First-principles data

compound	space group	functional	phonon-limited resistivity at 300 K [μΩ cm]
ZrNbGe₂Sb₂	P4mm	r2SCAN	30
Zr2TiAg	P42/mmc	r2SCAN	78
Sr₂ZnAl₃	Cm	PBEsol	36
MgPd5Al4	P4/mmm	PBEsol	9
HfZrMoIr	F-43m	r2SCAN	17
CaZn₂AlSi	Imm2	r2SCAN	12
HfNbN₂	Pmm2	r2SCAN	38
BaMgGa	P4/nmm	PBEsol	75